Calculated properties

We ran r2SCAN on Y4CoAu3 in P4/mmm and found that its energy above hull is 46 meV/atom, its cohesive energy is 4.65 eV/atom, its states at Fermi level is 0.55 per eV per atom, its unenhanced Sommerfeld coefficient is 10.32 mJ/(mol K²), its density is 9.38 g/cm³ and its formation energy with spin-orbit coupling is -0.734 eV/atom.

We ran PBEsol+DMFT on Pt7Ni in Fm-3m (-3% [111] uniaxial strain) and found that its electronic heat capacity coefficient γ is 35.672 mJ/(mol K²).

When Ca2Pt2Ge3 in Cmcm is calculated with r2SCAN, the energy above hull is 72 meV/atom, the cohesive energy is 4.68 eV/atom, the states at Fermi level is 0.27 per eV per atom, the unenhanced Sommerfeld coefficient is 4.48 mJ/(mol K²), the density is 8.38 g/cm³ and the formation energy with spin-orbit coupling is -0.781 eV/atom.

When Zr6RhGe2 in P-62m is calculated with r2SCAN, the energy above hull is 51 meV/atom, the cohesive energy is 5.94 eV/atom, the states at Fermi level is 1.17 per eV per atom, the unenhanced Sommerfeld coefficient is 24.84 mJ/(mol K²) and the density is 7.29 g/cm³.

When NiRh7 in Fm-3m is calculated with r2SCAN, the energy above hull is 18 meV/atom, the cohesive energy is 5.32 eV/atom, the states at Fermi level is 1.07 per eV per atom, the unenhanced Sommerfeld coefficient is 20.24 mJ/(mol K²) and the density is 12.01 g/cm³.

When ScHfCo2 in P4/mmm is calculated with r2SCAN, the energy above hull is 0.0 meV/atom, the cohesive energy is 5.34 eV/atom, the states at Fermi level is 0.37 per eV per atom, the unenhanced Sommerfeld coefficient is 3.44 mJ/(mol K²), the density is 9.07 g/cm³ and the formation energy with spin-orbit coupling is -0.389 eV/atom.

We ran r2SCAN on V12MnSn3 in Pmmm and found that its energy above hull is 53 meV/atom, its cohesive energy is 4.40 eV/atom, its states at Fermi level is 0.84 per eV per atom, its unenhanced Sommerfeld coefficient is 31.5 mJ/(mol K²), its density is 7.28 g/cm³ and its formation energy with spin-orbit coupling is -0.086 eV/atom.

We ran r2SCAN on YMg6Ag4 in P-6m2 and found that its energy above hull is 49 meV/atom, its cohesive energy is 2.51 eV/atom, its states at Fermi level is 0.49 per eV per atom, its unenhanced Sommerfeld coefficient is 12.6 mJ/(mol K²) and its density is 4.82 g/cm³.